Calculated properties

Q: What does r²SCAN give for Ni₆RhIr (P6̄m2)?
A: The ε1 at 633 nm is -14 and the absorptive part ε2 of the complex permittivity for 633 nm light is 28.

Q: What does r²SCAN give for Hf₂TiNi₄Si₄ (Immm)?
A: The ε1 at 633 nm is 4.4 and the absorptive part ε2 of the complex permittivity for 633 nm light is 20.

Q: What does r²SCAN give for VCo₂Rh (P4/mmm)?
A: The ε1 at 633 nm is 1.6 and the absorptive part ε2 of the complex permittivity for 633 nm light is 50.

Q: What does r²SCAN give for Mg₅Au₆Al (Immm)?
A: The ε1 at 633 nm is -32 and the absorptive part ε2 of the complex permittivity for 633 nm light is 18.

Q: What does r²SCAN give for Sc₂Mg₅Zn (Amm2)?
A: The ε1 at 633 nm is -9.5 and the absorptive part ε2 of the complex permittivity for 633 nm light is 18.

Q: What does r²SCAN give for Sc₂Au₄Zn₃ (C2/m)?
A: The ε1 at 633 nm is -8.0 and the absorptive part ε2 of the complex permittivity for 633 nm light is 14.

Q: What does r²SCAN give for Sr₂CaRh₂ (Immm)?
A: The ε1 at 633 nm is 1.8 and the absorptive part ε2 of the complex permittivity for 633 nm light is 13.

Task: estimate the r²SCAN result for Sc₅Co₂ (C2/c).
Answer: ε1 at 633 nm 0.80 and absorptive part ε2 of the complex permittivity for 633 nm light 23